Calculated properties

[r²SCAN] Ti2IrB2 (P4/mbm): EFG tensor eigenvalue V_zz for Ti = 1.44 ×10²¹ V/m², η_Q(Ti) = 0.86, absolute value of the nuclear quadrupole coupling constant of titanium = 8.59 MHz, highest zero-field quadrupole resonance frequency of the Ti nuclei = 1.69 MHz, EFG tensor eigenvalue V_zz for B = 0.17 ×10²¹ V/m²
[r2SCAN+rVV10] C8HN4O2Rb (P21/c): EFG tensor eigenvalue V_zz for Rb = -1.28 ×10²¹ V/m², η_Q(Rb) = 0.93, absolute value of the nuclear quadrupole coupling constant of rubidium = 4.13 MHz, highest zero-field quadrupole resonance frequency of the Rb nuclei = 2.35 MHz, EFG tensor eigenvalue V_zz for H = 3.36 ×10²¹ V/m², η_Q(H) = 0.13